Calculated properties

Task: estimate the r2SCAN+rVV10 result for NiPt2Te6 (C2/m).
Answer: avg. Bader vol. (Ni) 12.5 Å³, avg. Bader vol. (Pt) 20.3 Å³ and avg. Bader vol. (Te) 30.1 Å³

Task: estimate the r2SCAN + spin-orbit coupling result for Rb2Tl2HgBr6 (C2/m, #12).
Answer: spin splitting of the valence band 0.00 meV, spin-splitting coefficient αVB 0.00 eV Å, conduction band spin-splitting energy 0.00 meV and conduction-band spin-splitting coefficient α 0.00 eV Å

Task: estimate the r2SCAN+U result for Li4CoSnO6 (C2).
Answer: largest sphere-integrated spin magnetic moment 1.06 μ_B

Task: estimate the r2SCAN + spin-orbit coupling result for electrons in Cu3PO4 (I-42m) (remark: The undoped crystal's own electrons and holes change the coefficient by 10 μV/K or more up to 10²⁰ per cm³ at 300 K, up to 10²⁰ at 600 K and up to 10²⁰ at 900 K, and the second set's often at heavier doping and lower temperature too. Those values hang on the overlap, and on giving electrons and holes the same relaxation time. r2SCAN can close a real gap. HSE06 gives these bands a gap of 1.26 eV).
Answer: thermopower S with 1e+18 carriers/cm³ at 300 K 0 μV/K, thermopower S with 1e+19 carriers/cm³ at 300 K -1 μV/K, thermopower S with 1e+20 carriers/cm³ at 300 K -10 μV/K and thermopower S with 1e+21 carriers/cm³ at 300 K -16 μV/K

Q: What does r2SCAN+rVV10 give for NpO2Cl (P2_1/m, #11)?
A: The m*_DOS,h is 16 m0, the effective valence band density of states (300 K) is 1.6e+21 per cm³ and the ΔE to next VB (same spin) is 0.02 eV.

Task: estimate the HSE06 result for C18H20Br2N4O6 (P-1, #2).
Answer: theoretical direct band gap 4.21 eV and theoretical fundamental gap including spin–orbit effects 4.18 eV

Q: What does r²SCAN give for InGaSTe (Ima2, #46)?
A: The atomic volume is 28.2 Å³ per atom.

Q: What does r²SCAN give for the MgEr/InGaP2(001) contact?
A: The interfacial energy γ is -2.00 J/m^2.

Q: What does r²SCAN give for the (0001) surface of BaAl2O4 (P6322) (ending in Al over 3 O, from the bulk band edges)?
A: The valence band maximum below the vacuum level is 6.34 eV.

Q: What does r²SCAN give for Zr4NbTe4 (I4/m)?
A: The hyperbolic bandwidth is 0.00 eV and the average interband contribution to Im(ε) in the 800–2500 nm range is 32.

Q: What does PBEsol give for Y2Co3RuGe4 (P-4m2, #115) (remark: without LO-TO splitting)?
A: The highest Γ-point phonon frequency is 320 cm-1.

Q: What does r2SCAN+U give for FeCrF6 (R-3, #148)?
A: The formation energy per atom is -2.84 eV/atom.